Calculations on Sr2Ca2Sb2O in I4/mmm, No. 139 (600 K) with r2SCAN+rVV10 yield a lattice thermal conductivity within one 100 nm grain (a) of 2.1 W/(m K), a lattice thermal conductivity within one 100 nm grain (b) of 2.1 W/(m K) and a lattice thermal conductivity within one 100 nm grain (c) of 0.73 W/(m K).

Calculations on Sr2MnHfS5 in Cmc2_1, No. 36 (300 K) with r2SCAN yield a lattice thermal conductivity within one 100 nm grain (a) of 2.0 W/(m K), a lattice thermal conductivity within one 100 nm grain (b) of 0.70 W/(m K) and a lattice thermal conductivity within one 100 nm grain (c) of 0.62 W/(m K).

With r2SCAN+U, we obtain for MnTi2O5 in Cmcm, No. 63 (300 K) a lattice thermal conductivity within one 100 nm grain (a) of 5.4 W/(m K), a lattice thermal conductivity within one 100 nm grain (b) of 3.9 W/(m K) and a lattice thermal conductivity within one 100 nm grain (c) of 4.5 W/(m K).

Calculations on GdCrO3 in Pnma (at 600 K) with r2SCAN+U yield a lattice thermal conductivity within one 100 nm grain (a) of 3.2 W/(m K), a lattice thermal conductivity within one 100 nm grain (b) of 3.2 W/(m K) and a lattice thermal conductivity within one 100 nm grain (c) of 3.1 W/(m K).